Simulation summary

At the DFT-HSE06 level, Li3SbO4 (lithium orthoantimonate) (Cmcm) shows a calculated smallest direct gap of 4.07 eV.
At the optB86b-vdW level, PtPdLi2 (R-3m) shows a net magnetic moment μ of 0.00 μ_B/atom.
At the rev-vdW-DF2 level, Sc2TlAsS2 (P-3m1) shows a crystal density of 5.41 g/cm3 and an energy relative to the most stable decomposition products of 6 meV per atom.
At the DFT-r2SCAN level, Ca2ScOsO6 (P21/c) shows a net magnetic moment μ of 0.00 μ_B/atom.
According to DFT-r2SCAN, ZrHf2CN2 (P-3m1) has a bulk modulus B_0 of 264 GPa.
According to an optimally tuned hybrid with spin-orbit coupling, Lu2In4O9 (P-3c1) has a calculated VBM–CBM gap of 4.41 eV.
At the DFT-PBE level, GaMnCrC (R3m) shows a crystal density of 6.92 g/cm3, an energy relative to the most stable decomposition products of 44 meV per atom, a cohesion energy of 4.72 eV per atom and a DOS at the Fermi level of 0.65 per eV per atom.
At the r2SCAN+rVV10 level, CsIO3 (I-43m) shows a crystal density of 5.18 g/cm3, an energy relative to the most stable decomposition products of -85 meV per atom and a cohesion energy of 3.24 eV per atom. When CsIO3 (phase not stated) is measured, the density is 4.99 g/cm³ (X-ray density, X-ray diffraction).
According to rigid-ion Morse (force field), rutile stannic oxide (P42/mnm) (-3% biaxial strain in the (001) plane, other dimensions held) has a lowest zone-centre optic mode frequency (negative when imaginary) of 119.9 cm⁻¹.
At the r2SCAN+rVV10 level, KPH2S4 (Fdd2) shows a cell volume per atom of 22.0 Å³/atom.
According to r2SCAN+rVV10, a sheet of PtHfS4 (P2/m) (2 layers) (remark: doubtful: the cells may differ in a second way, such as a distortion that only some of them made, so their differences needn't come from the stated change) has a hole eff. mass (directional harmonic avg.) of 0.619 m_e.
According to r2SCAN+rVV10, RhSc3O6 (R-3) has a cell volume per atom of 11.5 Å³/atom.
According to PET-OMat-S (machine-learned potential), Al2InNAs2 (I-4m2) has a cell volume per atom of 19.7 Å³/atom.
At the MACE-MPA-0 (machine-learned potential) level, NbTi2MoN4 (P4/mmm) shows an isotropic shear modulus μ (Hill approximation) of 90.18 GPa, an E_Hill of 242.6 GPa, an elastic constant C11 of 417.8 GPa, an elastic constant C12 of 310.3 GPa, an elastic constant C13 of 120.0 GPa and an elastic constant C33 of 435.9 GPa.
At the DFT-r2SCAN level, Na2LiN3O9 (Cc) shows a cell volume per atom of 11.3 Å³/atom.
At the PET-OMAD-S (machine-learned potential) level, TaTiGe2 (R-3m) shows a lowest zone-centre optic mode frequency (negative when imaginary) of 137.8 cm⁻¹.
At the DFT-r2SCAN level, Nb4AuCd (Cmmm) shows a crystal density of 10.39 g/cm3, a cohesion energy of 5.12 eV per atom and a DOS at the Fermi level of 0.60 per eV per atom.
According to PET-OMAD-S (machine-learned potential), Al2TaTi (I4/mmm) has an elastic constant C44 of 122.2 GPa and a Poisson's ratio (Hill) of 0.267.
At the DFT-HSE06 level, GePoO4 (I41/a) shows a calculated VBM–CBM gap of 4.39 eV.
According to DFT (LDA), Al2NbTi (Pmmm) has a calculated VBM–CBM gap of 0.00 eV.
According to r2SCAN+SOC, TaNbC2 (P4/mmm) has a cell volume per atom of 11.2 Å³/atom.
According to revPBE, a sheet of V2O5 (vanadia) has a calculated VBM–CBM gap of 1.63 eV.
At the DFT-PBEsol level, pyrite-type RhSe2 (Pa-3) shows an average DOS within approximately ±0.4 eV of the Fermi level of 0.657 states/eV per atom, an isotropic shear modulus μ (Hill approximation) of 59.33 GPa, an E_Hill of 155.3 GPa, an elastic constant C11 of 239.3 GPa, an elastic constant C12 of 83.28 GPa and an elastic constant C44 of 49.35 GPa.
According to DFT-PBE, Ni3Fe2Gd (P6/mmm) has a calculated VBM–CBM gap of 0.00 eV.
At the DFT-PBEsol level, CsAu3Se2 (P-3m1) (remark: without LO-TO splitting) shows a highest-frequency Γ mode without LO–TO splitting of 247 cm⁻¹.
According to HSE06+D3, Tl3SbTeS2 (Cm) has a ΔH_f of -0.28 eV per atom.
According to r2SCAN+rVV10, HfK4Te3Cl2 (C2/m) has a crystal density of 3.99 g/cm3, an energy relative to the most stable decomposition products of 1 meV per atom and a cohesion energy of 3.67 eV per atom.
According to PET-OMAD-S (machine-learned potential), Zr2LuB6 (R-3m) has a cell volume per atom of 10.2 Å³/atom.
According to DFT-HSE06, ZnSeO4 (zinc selenate) (I-4) has a calculated VBM–CBM gap of 5.31 eV.
At the r2SCAN+rVV10 level, HfSnO4 (Pmn21) shows a hole effective mass in the heaviest direction of 2.04 m_e, an energy separation between the highest and second-highest valence bands at the VBM k-point of 0.58 eV, a minimum interband spacing to the next-higher band over near-edge electron states of 1.40 eV and a minimum energy spacing between the highest and second-highest valence bands near the band edge of 0.32 eV.
At the DFT-r2SCAN level, Ag3K2Cl (P321) shows a width of the transparency window above the lowest plasmon of 0.00 eV, a spectral bandwidth of optical hyperbolicity of 1.45 eV, a chroma C* of 8, a L* of 85, an a* (redness/greenness) of -1 and a CIELAB yellow-blue coordinate b* of 8.
According to revTPSS, Y2O3 (P42/mcm) (on the lattice of Bi2O3) has a calculated VBM–CBM gap of 0.57 eV. Experiment gives unstrained Y2O3 (cubic, Ia-3) a band gap of 5.6 eV.